Sn₅Nb₃Cs₂Br (R3̄m, rhombohedral); r²SCAN; theoretical bandgap energy: 0.0 eV
MoV₃O₆ (R3, rhombohedral); r²SCAN+U; theoretical smallest direct band-gap energy E_g,dir: 0.84 eV
monoclinic LiYO2 (P21/c), (010) surface, 9.1 Å film; HSE06@PBE; theoretical direct band gap: 4.416 eV
GaFeTl₂S₄ (C2, monoclinic); HSE; theoretical bandgap energy: 1.6 eV
Hg₂CaBa₃ (P4/mmm, tetragonal); r²SCAN; E_f: -0.4 eV per atom
PtTiS₄ (P2/m, monoclinic), lattice fixed to that of TiPtSe₄; PBE+D3(BJ); theoretical direct band gap: 0.448 eV
crystal of GaP grown at anion share 0.7 and a temperature of 1000 °C, with zinc doping of 10^18.5 per cm³; HSE (33% exact exchange) defect energies in mass action; log10 p (cm^-3): 18.34; log10 of the solubility limit in cm⁻³: 19.43; μ − μ_sat: -0.471 eV
yttrium metaborate (C2, monoclinic); GGA-PBEsol; static dielectric constant κ: 6
B2 NiMn, double counting: fixed, kelvin: 1200; PBEsol+DMFT at 1200 K with a fixed double counting, paramagnetic; band gap of the paramagnetic state from DMFT: 0.0 eV; maximum persistent local moment μ_loc (one Cartesian component, paramagnetic DMFT): 3.6 Bohr magnetons; highest DMFT-calculated instantaneous local moment along the quantization axis: 3.73 Bohr magnetons; vs measured: NiMn (L1_0, P4/mmm): band gap 0 eV (a metal, no gap)
Zn₁₄Ni₃Y₂ (R3̄m, rhombohedral); r²SCAN; E_f: -0.3 eV per atom
rubidium lead bromide (P1̄, triclinic); r²SCAN+rVV10; net spin moment: 0.0 μB per atom
ZnMgS₂ (P4̄m2, tetragonal); GGA-PBEsol; mean κ_lat (T = 300 K): 16.68 W/(m K); in-plane (⊥ c) lattice thermal conductivity at 300 K: 17.92 W/(m K); κ_ph ∥ c at 300 K: 14.20 W/(m K); isotropic average of the lattice thermal conductivity tensor at 300 K in the absence of isotopic disorder: 17.40 W/(m K)